DFT results

| Formula | Space group | System | Theory | Remark | Result |
|---|---|---|---|---|---|
| La-Pt-Au compound LaPt₃Au₉ | C2/m, No. 12 | - | r²SCAN | - | resistivity times mean free path along worst axis 29.3 ×10⁻¹⁶ Ω m² |
| Ti-Cu-Ga-Al compound TiCuGaAl | Pmmm, No. 47 | - | r²SCAN | - | states at the Fermi level per eV per atom of its element (Ti 3d) 1.06; states at the Fermi level per eV per atom of its element (Cu 3d) 0.12; states at the Fermi level per eV per atom of its element (Ga 4s) 0.010; states at the Fermi level per eV per atom of its element (Ga 4p) 0.14; states at the Fermi level per eV per atom of its element (Al 3p) 0.15 |
| SrAs₂O₄ | C2, No. 5 | (100) facet, 2 As termination above 2 O | r2SCAN+rVV10 | - | cleavage energy 13.4 meV/Å²; tensile surface stress averaged over directions 0.0 N/m |
| Ca-La-Zn compound Ca₂LaZn₉ | R-3m, No. 166 | - | r²SCAN | - | colour CIELAB (L*) 88; colour CIELAB (a*) -1; colour CIELAB (b*) 8; colour CIELAB (C*) 8 |
| Y-Co-In compound Y₂CoIn₈ | P4/mmm, No. 123 | - | r²SCAN | metallic, and in good metals electrons carry most of the heat | bulk over shear modulus 1.84; longitudinal sound speed 3.85 km/s; transverse sound speed 2.16 km/s; mean sound speed 2.41 km/s; Debye temperature 252 K; minimum lattice thermal conductivity 0.56 W/(m K) |
| La5Cu4GaAl15 | P1 | - | r²SCAN | - | net magnetic moment 0.0 μB per atom |
| Cs2Li2SiO4 | P-1 | - | r²SCAN | - | mean Bader basin volume (Cs) 32.1 Å³; mean Bader basin volume (Li) 3.0 Å³; mean Bader basin volume (Si) 2.9 Å³; mean Bader basin volume (O) 17.6 Å³ |
| C₁₄H₁₂N₂O₂ | Pc, No. 7 | - | r2SCAN+rVV10 | - | electron density of states mass 8.2 m_e; effective density of conduction states at 300 K 5.8e+20 per cm³; distance to the next conduction band 0.00 eV; hole mass 7.3 m_e; hole density of states mass 6.7 m_e; effective density of valence states at 300 K 4.4e+20 per cm³ |